{"formula": "γ-GaSe", "sg": "R3m", "observed": "GaSe (phase not stated): refractive index 2.83 (single crystal, at 5300 nm, in the basal plane, 293 K), refractive index 2.57 (single crystal, at 1060 nm, along c, 293 K)", "xc": "r2SCAN+rVV10 shifted to the HSE06 gap", "refractive index perpendicular to the c axis at 589 nm": 2.89, "index of refraction along c at a wavelength of 589 nm": 2.92}
{"formula": "CH10AlFN2O6P2", "sg": "No. 63", "xc": "r2SCAN+rVV10 shifted to the HSE06 gap", "na(589 nm)": 1.57, "refractive index along the b axis at 589 nm": 1.54, "index of refraction along c at a wavelength of 589 nm": 1.54}
{"formula": "CuUF6", "sg": "No. 2", "xc": "r2SCAN+U shifted to the HSE06 gap", "refractive index at 589 nm for light polarized at 39° to b": 1.60, "principal refractive index at 589 nm (axis inclined 42° to c)": 4.04, "index of refraction at 589 nm approximately perpendicular to the bc-plane": 5.73}
{"formula": "C28H38Cl2Cu2N2P2PtS2", "sg": "No. 2", "xc": "r2SCAN+rVV10 shifted to the HSE06 gap", "principal refractive index at 589 nm (43° from a)": 1.75, "principal refractive index at 589 nm (axis inclined 23° to c)": 1.85, "refractive index at 589 nm for light polarized at 41° to b": 2.18}
{"formula": "Ac(OH)S", "sg": "No. 156", "xc": "r2SCAN shifted to the HSE06 gap", "refractive index perpendicular to the c axis at 589 nm": 2.30, "index of refraction along c at a wavelength of 589 nm": 2.23}
{"formula": "LiTlPbF4", "sg": "No. 11", "xc": "r2SCAN shifted to the HSE06 gap", "principal refractive index at 589 nm (21° from a)": 1.79, "principal refractive index at 589 nm (axis inclined 37° to c)": 1.82, "refractive index along the b axis at 589 nm": 1.84}
{"formula": "C12H14N2O3S", "sg": "No. 2", "xc": "r2SCAN+rVV10 shifted to the HSE06 gap", "principal refractive index at 589 nm (19° from a)": 1.58, "principal refractive index at 589 nm (axis inclined 31° to c)": 1.91, "refractive index at 589 nm for light polarized at 14° to b": 1.98}
{"formula": "C12H15Cl2NO4", "sg": "No. 2", "xc": "r2SCAN+rVV10 shifted to the HSE06 gap", "principal refractive index at 589 nm (axis inclined 38° to c)": 1.58, "principal refractive index at 589 nm (50° from a)": 1.79, "refractive index at 589 nm for light polarized at 16° to b": 1.85}